Q: What does rSCAN give for Al₅RhZr (No. 123)?
A: The unit cell volume is 117.5 Å³ and the number of formula units Z is 1.

Q: What does SevenNet-0 (machine-learned potential) give for Hg₂SSe (No. 115)?
A: The unit cell volume is 115.7 Å³, the number of formula units Z is 1 and the volume per atom is 28.93 Å³.

Q: What does r2SCAN give for DyPtSi (No. 62)?
A: The unit cell volume (12 atoms) is 222.1 Å³.

Q: What does r2SCAN give for FeMg₁₄Sn (No. 38)?
A: The unit cell volume is 692.8 Å³, the number of formula units Z is 2 and the volume per atom is 21.65 Å³.

Task: estimate the PBEsol result for K2ZrTaN6 (Fm-3m).
Answer: unit cell volume 590.9 Å³ and number of atoms in the cell 40

Task: estimate the r2SCAN+rVV10 result for AsH₂K (No. 11).
Answer: unit cell volume 164.7 Å³ and number of atoms in the cell 8

Q: What does r2SCAN+rVV10 give for Tm4ScOsTe4 (Cm)?
A: The unit cell volume (Z = 2) is 548.8 Å³.

Q: What does SevenNet-l3i5 (machine-learned potential) give for TiF₂ (titanium(II) fluoride) (No. 225)?
A: The unit cell volume (12 atoms) is 139.7 Å³ and the volume per atom is 11.64 Å³.